Simulation summary

At the GGA-PBEsol level, the beryllium zinc telluride BeZn₃Te₄ (space group P4̄3m, #215) shows a volume of the conventional unit cell (Z = 1) of 211.2 Å³. According to r2SCAN+rVV10, CaSiBr (space group P3̄m1, #164) has a volume of the conventional unit cell (Z = 2) of 155.6 Å³. At the HSE level, the calcium nickel sulfide CaNi₄S₈ (space group R3̄m, #166) shows a volume of the conventional unit cell (hexagonal axes) of 769.0 Å³ and a number of atoms in the cell of 39. According to r²SCAN, intermetallic V₆MnGa (space group Pm3̄, #200) has a volume of the conventional unit cell of 105.4 Å³ and a number of atoms in the cell of 8. At the r2SCANh level, KAgC₂O₅ (space group P1̄, #2) shows a volume of the conventional unit cell (18 atoms) of 233.6 Å³ and a volume per atom of 12.98 Å³. According to HSE, half-Heusler HfIrBi has a volume of the conventional unit cell of 261.4 Å³, a number of formula units Z of 4 and a volume per atom of 21.78 Å³. According to SevenNet-l3i5 (machine-learned potential), the copper zinc fluoride Cu₃ZnF₈ (space group Cmmm, #65) has a volume of the conventional unit cell of 282.2 Å³ and a number of formula units Z of 2. At the GGA-PBE level, the indium gallium aluminum phosphide In₂Ga₃AlP₆ (space group C2, #5) shows a volume of the conventional unit cell (24 atoms) of 541.4 Å³. At the r²SCAN level, Heusler FeCo₂Ga shows a volume of the conventional unit cell of 182.4 Å³ and a number of atoms in the cell of 16. At the DFT-LDA level, the osmium boride Os₂B₃ (space group P6₃/mmc, #194) shows a volume of the conventional unit cell (10 atoms) of 94.24 Å³ and a volume per atom of 9.424 Å³. At the vdW-DF-cx level, BP (space group P63/mmc) shows a volume of the conventional unit cell of 63.77 Å³ and a number of formula units Z of 2. At the r²SCAN level, the tungsten oxide WO₃ (space group P31m, #157) shows a volume of the conventional unit cell of 181.7 Å³ and a number of atoms in the cell of 12. At the EAM (force field) level, intermetallic Pt₇Ag (space group Fm3̄m, #225) shows a volume of the conventional unit cell (Z = 4) of 481.2 Å³. According to r2SCAN+rVV10, TmLuS₂Br₂ (space group Pmm2, #25) has a volume of the conventional unit cell of 166.3 Å³ and a number of atoms in the cell of 6. According to PET-MAD-S 1.6 (machine-learned potential), CaTlSbBr₂Cl₄ (space group C2, #5) has a volume of the conventional unit cell (Z = 2) of 620.6 Å³ and a volume per atom of 34.48 Å³. According to r²SCAN, MgBeSi₂As₄ (space group I4̄, #82) has a volume of the conventional unit cell (Z = 2) of 338.6 Å³.